First-principles data

crystal	space group	theory	ΔE<sub>hull</sub> [meV/atom]	cohesive energy per atom [eV atom⁻¹]	electronic DOS g(E<sub>F</sub>) [per eV per atom]	unrenormalized Sommerfeld coefficient γ<sub>0</sub> [mJ/(mol K²)]	density [g/cm3]	energy of formation including the spin-orbit interaction [eV atom⁻¹]
Sr<sub>3</sub>PtGa<sub>2</sub>	Pnma	DFT-r2SCAN	48	3.41	0.79	11.10	5.40	-0.608
BaZrIr	P4/nmm	DFT-r2SCAN	89	5.51	0.97	6.84	8.20	-0.553